crystal	symmetry	functional	result
Na2In3BrCl4	C2/m	PBEsol	unit cell volume 551.7 Å³; number of formula units Z 2
YMnSi	P4/nmm	PBE	unit cell volume (Z = 2) 110.3 Å³; volume per atom 18.39 Å³
FeIn5	I4/mcm	r2SCAN	cell volume V 552.9 Å³; number of formula units Z 4
TaNb3Bi4	Pmm2	WC	cell volume V 183.1 Å³; number of formula units Z 1; volume per atom 22.88 Å³
Sr4IrS6	R-3c	LAK	cell volume (hexagonal axes, Z = 6) 1622 Å³
In2CoF4	I4/mmm	PBEsol	conventional cell volume 224.8 Å³; number of atoms in the cell 14; volume per atom 16.06 Å³
Cs2Cd2InAlTe6	C2	HSE06	unit cell volume 3861 Å³; number of formula units Z 8
VFeCoGa	F-43m	PBEsol	cell volume V (Z = 4) 181.7 Å³; volume per atom 11.36 Å³